Computed values

1. orthorhombic Mg₄SSe₂Te [Fmm2]: GGA-PBEsol cell volume V 856.4 Å³, number of formula units Z 4, volume per atom 26.76 Å³
2. orthorhombic Pd₇Fe₂ [Fmmm]: HSE cell volume V 525.9 Å³, number of formula units Z 4
3. orthorhombic MgLi₂GeS₄ [Pmn2₁]: r²SCAN unit cell volume (16 atoms) 332.6 Å³
4. tetragonal Ti₇Ir [I4/mmm]: GGA-PBEsol unit-cell volume (16 atoms) 253.3 Å³
5. NaInTe2 [I-42d]: r²SCAN unit cell volume (16 atoms) 613.8 Å³, volume per atom 38.36 Å³
6. tetragonal K₂SCl₄IBr [I4]: r²SCAN conventional cell volume 530.4 Å³, number of atoms in the cell 18
7. monoclinic CdSbTe₂Cl [C2/m]: r2SCAN+D3(BJ)-ATM cell volume V 621.9 Å³, number of formula units Z 4, volume per atom 31.10 Å³
8. hexagonal Mo₃TiN₄ [P6₃mc]: r²SCAN unit cell volume (Z = 2) 159.2 Å³
9. trigonal TiLiRbF₆ [P312]: PET-MAD-S 1.6 (machine-learned potential) unit cell volume (Z = 1) 142.3 Å³
10. rhombohedral AuTi₂C [R3m]: r2SCAN+SOC volume of the conventional unit cell (hexagonal axes, Z = 3) 165.7 Å³
11. orthorhombic Cu₂K₄PSb [Amm2]: HSE volume of the unit cell (16 atoms) 480.4 Å³, volume per atom 30.03 Å³
12. orthorhombic In₅Ba₃ [Cmcm]: r²SCAN cell volume V (Z = 4) 1114 Å³
13. K2La2Zr3O10 [P21/c]: r²SCAN volume of the conventional unit cell (34 atoms) 514.8 Å³
14. Au [Fm-3m]: GGA-PBE conventional cell volume 71.80 Å³, number of atoms in the cell 4
15. rhombohedral Sc₃Y₂N₅ [R3̄m]: AM05 cell volume V (hexagonal axes, 30 atoms) 372.5 Å³, volume per atom 12.42 Å³
16. orthorhombic WNb₇CN₅ [Amm2]: GGA-PBE unit cell volume (Z = 2) 333.8 Å³
17. CaNiF6 [R-3]: HSE cell volume (hexagonal axes) 327.2 Å³, number of atoms in the cell 24, volume per atom 13.63 Å³
18. hexagonal Hf₂KN₃ [P6₃/mmc]: r²SCAN volume of the unit cell (12 atoms) 166.0 Å³
19. tetragonal BeZnSi₂N₄ [I4̄]: HSE unit cell volume (Z = 2) 148.2 Å³, volume per atom 9.260 Å³
20. trigonal CuHfAsSe [P3m1]: r²SCAN cell volume V 80.48 Å³, number of atoms in the cell 4, volume per atom 20.12 Å³
21. hcp V [P63/mmc]: PET-OMat-S (machine-learned potential) unit cell volume (2 atoms) 27.75 Å³, volume per atom 13.87 Å³
22. tetragonal In₂NiPd [P4/mmm]: r²SCAN unit cell volume (4 atoms) 65.11 Å³
23. Ca3NP [Pm-3m]: MACE-MPA-0 (machine-learned potential) unit cell volume 106.5 Å³, number of atoms in the cell 5
24. monoclinic Eu₂Te₄O₁₁ [C2/c]: r²SCAN volume of the conventional unit cell (Z = 4) 1025 Å³, volume per atom 15.08 Å³